- 1T-germanium diiodide: optB86b-vdW magnetic moment per formula unit 0.00 μB